Within a thermal average over PBEsol's bands (fitted to HSE06's), MgCdZn2S4 (I-42m) is found to have a HSE06 conductivity effective mass of electrons of 0.227 m_0.
HgZn2BeSe4 (I-4) (carriers: electrons) was studied in a thermal average over PBEsol's bands (fitted to HSE06's), where its HSE06 conductivity effective mass of electrons equals 0.151 m_0.